First-principles data

formula & space group & case & functional & remark & result \\
\hline
FeSi-type osmium monosilicide & - & - & DFT (r2SCAN) & - & vibrational free energy at 50 K 48 meV/atom; vibrational free energy at 100 K 46 meV/atom; vibrational free energy at 200 K 33 meV/atom; vibrational free energy at 298 K 12 meV/atom; vibrational free energy at 600 K -94 meV/atom; vibrational free energy at 1000 K -292 meV/atom \\
Cd$_6$SiO$_8$ & Fm-3m & under an applied pressure of 2 GPa & DFT (r2SCAN) & - & cell volume per atom 13.0 Å3/atom \\
W2Mo3S5Se5 & Cm & sheet, 1 layer & rVV10 & - & cleaving energy 0.46 J/m² \\
Au (111)/PbF$_2$ (111) stack & - & - & r²SCAN+rVV10 & this method failed a lab check: a work of adhesion's change between two substrates & Young contact angle θ$_Y$ 125 deg \\
ZrRh$_2$Ga & I4/mmm & - & DFT (r2SCAN) & - & room-temperature resistivity 18.4 μΩ·cm \\
WFeBi$_2$ & P3 & - & r²SCAN+rVV10 & - & cell volume per atom 24.7 Å3/atom \\
Ho$_6$MnTe$_2$ & P-62m & - & r²SCAN+rVV10 & - & Ho spin moment magnitude (with SOC, without 4f moments) 0.18 Bohr magnetons; Mn spin moment magnitude (with SOC, without 4f moments) 3.39 Bohr magnetons; total spin moment without the 4f contribution (with SOC) 0.73 μB per formula unit \\
MnP-type palladium monogermanide & - & - & DFT-LDA & - & calculated energy gap 0.00 eV \\
Sc$_3$RhAg$_2$ & Cmmm & - & DFT (r2SCAN) & - & reflectance at 450 nm 31 %; reflectance at 550 nm 36 %; reflectance at 633 nm 49 %; reflectance at 650 nm 51 % \\
Ag$_6$Zn$_2$Ga & C2/c & - & DFT (r2SCAN) & - & number of electrons in occupied 4d states per Ag atom 9.8; normalized first moment of the occupied Ag 4d projected density of states about E$_F$ -5.20 eV; number of electrons in occupied 3d states per Zn atom 10; normalized first moment of the occupied Zn 3d projected density of states about E$_F$ -7.78 eV; number of electrons in occupied 4s states per Ga atom 1.5; normalized first moment of the occupied Ga 4s projected density of states about E$_F$ -6.31 eV \\
Pr6RuBr10 & P-1 & - & r²SCAN+rVV10 & - & net non-4f magnetic moment 0.00 μB per formula unit \\
Na$_3$Ca$_2$MoO$_6$ & C2/m & - & r²SCAN+U & - & antiferromagnetic transition temperature 5.2 K; mean-field estimate of the ordering temperature 7.8 K; Weiss temperature θ$_W$ -1.9 K; width of the magnon spectrum 5.6 meV; maximum spin wave speed c$_{max}$ 2.6 km s⁻¹; magnon velocity (minimum) 0.66 km s⁻¹ \\
Rb2(OH)Br & P21/m & - & r²SCAN+rVV10 & - & density-of-states mass of conduction electrons 0.40 m_0; N$_c$ at 300 K 6.3e+18 cm⁻³; spacing of the two lowest CBs 1.49 eV; hole mass 15 m_0; hole density-of-states effective mass 29 m_0; effective valence band density of states (300 K) 3.8e+21 cm⁻³ \\
Pb$_3$CdSe$_4$(310) & Pm-3m & - & r²SCAN+rVV10 & - & surface energy 0.40 J/m² \\
WCo$_7$ & P-6m2 & - & DFT (r2SCAN) & - & average interband ε₂ between 800 and 2500 nm 50 \\
K2Sn(AsO4)2 & P-3 & - & r²SCAN shifted to the HSE06 gap & - & zero-frequency electronic refractive index 1.64; clamped-ion dielectric permittivity ε(∞) 2.68; n at 589 nm 1.66; long-wavelength birefringence 0.003; birefringence (λ = 589 nm) 0.004; Abbe value 48 \\
Hf7AlC2N2 & Pmm2 & +1.5% biaxial strain in the (001) plane & DFT (r2SCAN) & - & cell volume per atom 15.5 Å3/atom \\
TaMoN & P4/nmm & - & DFT (r2SCAN) & - & superconducting gap parameter Δ 0.074 meV; relative spread of SC gap values 260 %; London magnetic penetration depth 42 nm; superconducting coherence length 1600 nm; electronic specific heat coefficient γ including electron-phonon enhancement 2.3 mJ/(K² mol of formula units); electronic density of states N(E$_F$) for both spin directions 0.23 per eV per atom \\
Bi$_4$(P$_2$Se$_6$)$_3$ & P-1 & - & r²SCAN+rVV10 & - & density-of-states mass of conduction electrons 1.5 m_0; N$_c$ at 300 K 4.8e+19 cm⁻³; spacing of the two lowest CBs 0.02 eV; hole mass 5.0 m_0; hole density-of-states effective mass 4.8 m_0; effective valence band density of states (300 K) 2.7e+20 cm⁻³ \\
RbTlS & P3m1 & - & DFT (PBEsol) & - & enthalpy of formation -0.70 eV atom⁻¹ \\
Ag$_2$As$_3$Se$_6$ & C2/m & - & DFT (r2SCAN) & - & NN As–Se separation 2.64 Å; NN Ag–Se separation 2.75 Å \\
LiScCu4 & F-43m & - & hybrid DFT (HSE06) & - & electronic density of states near the Fermi level (within about 0.2 eV) 0.538 states/eV per atom \\
beta-MgCl2 & P-3m1 & - & r²SCAN+rVV10 & - & bulk modulus K 24 GPa \\
Zn$_2$NiSeO$_6$ & C2/c & - & r²SCAN+U shifted to the HSE06 gap & - & zero-frequency electronic refractive index 2.00; clamped-ion dielectric permittivity ε(∞) 4.00; n at 589 nm 2.05; long-wavelength birefringence 0.042; birefringence (λ = 589 nm) 0.040; photon energy at which the direct absorption coefficient reaches 1 μm⁻¹ 3.40 eV \\